Simulation summary

Task: estimate the r²SCAN result for C15 Laves phase BaPd2.
Answer: unit cell volume 514.6 Å³, number of atoms in the cell 24 and volume per atom 21.44 Å³